Simulation summary

| compound | symmetry | functional | result |
|---|---|---|---|
| GaCoSc | #194 | r2SCAN | volume of the conventional unit cell 94.38 Å³; number of atoms in the cell 6 |
| Ti3Zr3SiAs2 | #189 | PBEsol | unit-cell volume (Z = 1) 154.4 Å³; volume per atom 17.15 Å³ |
| Al2CoZr6 | #189 | PET-OMat-S (machine-learned potential) | volume of the conventional unit cell (Z = 1) 182.2 Å³; volume per atom 20.24 Å³ |
| TiOTe | #156 | PBE | unit-cell volume (Z = 1) 61.54 Å³; volume per atom 20.51 Å³ |
| Sn2Cu | #225 | mBEEF | volume of the conventional unit cell 262.3 Å³; number of atoms in the cell 12 |
| InSc2MgN | #123 | N12 | cell volume (5 atoms) 83.72 Å³ |
| YB3O6 | #72 | r2SCAN+SOC | cell volume (Z = 4) 391.7 Å³ |
| Al5Ti4 | #139 | SevenNet-0 (machine-learned potential) | unit cell volume (Z = 2) 285.6 Å³ |
| Sc12Cu6Ga | Im-3 | r2SCAN | conventional cell volume (38 atoms) 749.4 Å³ |
| La2Ru4ZnSn3 | P-4m2 | PET-OMat-S (machine-learned potential) | unit cell volume 216.7 Å³; number of atoms in the cell 10; volume per atom 21.67 Å³ |
| In2Cu3Te2 | #166 | PBEsol | cell volume V (hexagonal axes) 438.5 Å³; number of atoms in the cell 21 |
| Mg2GeSnN4 | #7 | PBE | conventional cell volume 210.8 Å³; number of atoms in the cell 16; volume per atom 13.17 Å³ |
| Ag5CuTi4 | #38 | r2SCAN | cell volume V 332.8 Å³; number of formula units Z 2; volume per atom 16.64 Å³ |
| Th2RhSi3 | Imm2 | r2SCAN | conventional cell volume (12 atoms) 246.6 Å³ |
| Ge5C | P-3m1 | PBEsol | conventional cell volume 228.4 Å³; number of atoms in the cell 12 |
| NbRb2Cl6 | #225 | PET-OMAD-S (machine-learned potential) | cell volume (Z = 4) 986.1 Å³ |
| Zn2AuBa | #160 | PBEsol | cell volume V (hexagonal axes) 293.8 Å³; number of atoms in the cell 12 |
| LiLuTe2 | P-3m1 | SCAN+rVV10 | unit cell volume 108.8 Å³; number of atoms in the cell 4 |
| Ni3IrV4 | #166 | MACE-MPA-0 (machine-learned potential) | cell volume (hexagonal axes) 309.3 Å³; number of formula units Z 3 |
| T2-Al2MgC2 | - | PET-OMat-S (machine-learned potential) | cell volume V 57.70 Å³; number of formula units Z 1 |
| Ni4CuAl2 | P21/m | r2SCAN | unit cell volume (Z = 2) 158.2 Å³ |
| Bi3Ba2K3 | #69 | r2SCAN+rVV10 | unit-cell volume (Z = 8) 2744 Å³ |
| TiHf3Si4O16 | #115 | r2SCAN | cell volume V (24 atoms) 252.7 Å³ |
| YRb3Br6 | #148 | HSE03 | unit cell volume (hexagonal axes) 1269 Å³; number of atoms in the cell 30 |
| MgHg2Zn5Te8 | P3m1 | PBEsol | cell volume 482.5 Å³; number of formula units Z 1 |
| MnTiCaSrO6 | #47 | MACE-MPA-0 (machine-learned potential) | cell volume V 116.1 Å³; number of atoms in the cell 10; volume per atom 11.61 Å³ |
| Hf4N3 | #139 | PBEsol | unit cell volume (Z = 2) 181.9 Å³ |
| ScMg2LaO5 | #14 | r2SCAN | conventional cell volume (36 atoms) 420.1 Å³ |
| SnCa4O5 | #164 | r2SCAN | unit cell volume 143.2 Å³; number of atoms in the cell 10 |
| Hf2SO | #187 | PBEsol | volume of the unit cell (Z = 1) 56.40 Å³ |
| elpasolite LaLiCs2Br6 | - | PBE | cell volume V (Z = 4) 1496 Å³; volume per atom 37.40 Å³ |
| In5PS4Cl2 | #38 | PET-MAD-S 1.6 (machine-learned potential) | unit cell volume 680.0 Å³; number of atoms in the cell 24 |